Compound & Space group & System & Theory & Remark & Result & experiment \\
\hline
lithium aluminum sulfide Li5AlS4 & Pnma, no. 62 & - & diffusion Monte Carlo on cohesion (with LDA's fixed nodes, against r2SCAN) & - & DMC correction to the cohesive energy 0.05 eV per atom & - \\
In-Ga-Sn compound In4Ga4Sn & I4/mmm, no. 139 & - & r2SCAN meta-GGA & - & PDOS(EF) of indium 5s orbitals per eV per atom of In 0.11; PDOS(EF) of indium 5p orbitals per eV per atom of In 0.22; PDOS(EF) of gallium 4s orbitals per eV per atom of Ga 0.094; PDOS(EF) of gallium 4p orbitals per eV per atom of Ga 0.25; PDOS(EF) of tin 5s orbitals per eV per atom of Sn 0.084; PDOS(EF) of tin 5p orbitals per eV per atom of Sn 0.34 & - \\
BaScAu2Ga2 & P-3m1 & - & PET-OMAD-S (machine-learned potential) & without LO-TO splitting & highest Γ-point phonon frequency 207 cm⁻¹ & - \\
YScCr2O8 & F222 & - & r2SCAN+U & - & zz component of the Y electric-field-gradient tensor in its principal axis system 5.64 ×10²¹ V/m²; η of the EFG at Y 0.42; zz component of the Sc electric-field-gradient tensor in its principal axis system 1.40 ×10²¹ V/m²; η of the EFG at Sc 0.10; magnitude of the Sc quadrupole coupling constant 7.45 MHz; highest pure quadrupole resonance frequency of scandium 1.59 MHz & - \\
cesium lead beryllium chloride CsPbBeCl5 & C2/c, no. 15 & - & r2SCAN+rVV10 & - & energy above hull (E_hull) 90 meV atom⁻¹; cohesive energy Ec 3.53 eV per atom; ρ_calc 3.57 g/cc; ΔEf with SOC -1.700 eV per atom & - \\
titanium vanadium bromide TiVBr6 & P-31m, no. 162 & - & DFT-LDA & doubtful: it includes the strain energy of another functional's geometry & E_f -1.38 eV per atom & - \\
AgO7Si2Zr & C2, no. 5 & at T = 300 K & r2SCAN meta-GGA & - & median mean free path of heat carriers 5.8 nm; median group velocity vg of the heat carriers 3.1 km/s; median τ of heat-carrying phonons 1.8 ps & - \\
Pt (100)/CsHgF3 (100) & - & - & r2SCAN+rVV10 & - & shortest interfacial contact distance 2.04 Å; interface dipole 0.485 eV & - \\
delta-manganese orthogermanate(010) & - & thickness t = 4.6 Å & r2SCAN+rVV10 & not the ground state; doubtful: the result may have an error that comes from the set-up or the analysis & maximum local spin moment 4.050 μ_B & - \\
hafnium tin antimonide HfSnSb & P4/nmm, no. 129 & - & r2SCAN meta-GGA & - & free-carrier plasma energy without interband screening 4.60 eV; lowest of the three principal unscreened plasma energies 2.57 eV; lowest-energy plasmon 16.42 eV; absorptance averaged over the solar spectrum in the opaque limit 49 %; T_vis of a 10 nm film 26 %; width of the energy range where the principal components of Re ε differ in sign 0.00 eV & - \\
F as an interstitial at the interface of NiSi(101) on Si(111) & - & 1.95×10¹⁴ per cm² & r2SCAN meta-GGA & another sort of site lies lower; a lone dopant may differ; an idealized interface; this method failed its lab check & n-type Schottky barrier height 0.66 eV; p-type SBH 0.12 eV & - \\
Er211 & Pnma, no. 62 & - & BLYP & - & static dielectric constant ε0 23.8 & static permittivity = 13.5 (ceramic, microwave frequency) \\
cesium erbium cadmium telluride CsErCdTe3 & Cmcm, no. 63 & - & HSE06 hybrid DFT & 4f levels left out & computed smallest direct band-gap energy Eg,dir 2.27 eV; computed electronic band gap Eg with SOC included 1.94 eV & - \\
a-O62.5Al25Hf12.5 & - & Zr dopant on an Al site & HSE06 hybrid DFT & this method failed its lab check; a learned potential made the glass & site-to-site spread (1σ) of the (+1/0) transition level above the valence band maximum 0.17 eV; site-to-site spread (1σ) of the (0/-1) transition level above the valence band maximum 0.27 eV; site-to-site spread (1σ) of the (+1/-1) transition level above the valence band maximum 0.15 eV & - \\
scandium indium oxide Sc3InO6 & Pcca, no. 54 & - & r2SCAN meta-GGA & - & E_f -3.34 eV per atom & - \\
Sc2ZrPd & P4/mmm & -1% biaxial strain in the (001) plane & LAK & - & Fermi-surface average of vF 3.033 10⁵ m/s & - \\
La-Pt-In compound LaPt4In4 & P63/mmc, no. 194 & - & r2SCAN meta-GGA & - & In 5s electron count per atom (filled states) 1.1; barycentre of the filled part of the In 5s band referenced to the Fermi energy -6.14 eV; In 5p electron count per atom (filled states) 2.0; barycentre of the filled part of the In 5p band referenced to the Fermi energy -3.74 eV & - \\
copper platinum fluoride CuPtF6 & P-1, no. 2 & - & HSE06 hybrid DFT & the magnetic order is undecided & maximum atomic magnetic moment μ_max 0.85 μ_B; magnetic polarization J 0.11 T; energy of the lowest non-ferromagnetic order relative to the ferromagnetic state 0.0 meV per magnetic atom & - \\
calcium lanthanum silver germanide Ca2LaAg2Ge2 & R-3m, no. 166 & - & r2SCAN meta-GGA & - & bulk modulus 49 GPa & - \\
molybdenum trioxide & Ama2, no. 40 & - & r2SCAN+rVV10 & - & ρ_calc 3.97 g/cc; decomposition energy ΔEd (compound minus competing phases) 88 meV atom⁻¹; cohesive energy Ec 5.64 eV per atom & MoO3 (orthorhombic, Pnma): density = 4.71 g/cm³, cohesive energy = 2136 kJ/mol (atomization energy at 0 K) \\
C2N4Ta3Ti3 & P3m1, no. 156 & - & optPBE-vdW & - & E_f -1.26 eV per atom & - \\
Zr-Ni-Al compound ZrNiAl2 & Cmcm, no. 63 & - & r2SCAN meta-GGA & - & width of the energy range where the principal components of Re ε differ in sign 0.00 eV; mean interband ε″ (800–2500 nm) 29 & - \\
OSY & Cmce, no. 64 & - & r2SCAN meta-GGA & - & electron–LO-phonon coupling constant αe 2.08; polaron binding energy for electrons 103 meV; electron polaron effective mass 1.2 m_e; Frohlich coupling strength for holes 1.72; polaron binding energy Ep (holes) 85 meV; m* (hole polaron) 0.92 m_e & - \\
NaRa4Bi3O12 & Im-3m & - & r2SCAN meta-GGA & - & mean Bader effective charge QB of Na 0.89 e; mean Bader effective charge QB of Ra 1.64 e; mean Bader effective charge QB of Bi 2.55 e; mean Bader effective charge QB of O -1.26 e & - \\
magnesium iron tantalum oxide Mg2FeTa2O8 & C2/c, no. 15 & - & r2SCAN+U & - & depth of the other spin channel's band edge below the valence band maximum 1.21 eV; opposite-spin conduction band edge above the CBM 0.27 eV & - \\
C26H30Cu2N4O10 & P-1 & - & r2SCAN+rVV10 & - & energy above hull (E_hull) 170 meV atom⁻¹; cohesive energy Ec 4.88 eV per atom; ρ_calc 1.73 g/cc & - \\
copper magnesium titanium sulfide Cu2MgTiS4 & I-42m, no. 121 & Nb dopant on a Ti site & r2SCAN with HSE06 band edges & further charges may be stable & donor level (0/+1) above Ev 1.42 eV; donor level (0/+1) below Ec 0.52 eV & - \\
CaLaNO & R3m & - & r2SCAN meta-GGA & doubtful & phonon thermal conductivity perpendicular to the c-axis at 300 K 5.630 W/(m K) & - \\
Bi2TeSeI2 & Pm & - & HSE06 hybrid DFT & - & computed smallest direct band-gap energy Eg,dir 2.00 eV; computed electronic band gap Eg with SOC included 0.79 eV; computed minimum vertical band gap in the presence of SOC 0.92 eV & - \\
iron cobalt germanide Fe14CoGe & Cmmm, no. 65 & - & r2SCAN meta-GGA & - & worst-axis ρ0λ 15.8 ×10⁻¹⁶ Ω m²; current spin polarization 66 % & - \\
MoCu5 & R-3c & - & r2SCAN meta-GGA & - & lattice constant a 4.472 Å; length of lattice vector c 25.58 Å & - \\
calcium fluorovanadate & P-1, no. 2 & - & r2SCAN meta-GGA & - & vib. free energy (50 K) 67 meV atom⁻¹; vib. free energy (100 K) 66 meV atom⁻¹; vib. free energy (200 K) 56 meV atom⁻¹; vib. free energy (298 K) 38 meV atom⁻¹; vib. free energy (600 K) -53 meV atom⁻¹; vib. free energy (1000 K) -228 meV atom⁻¹ & - \\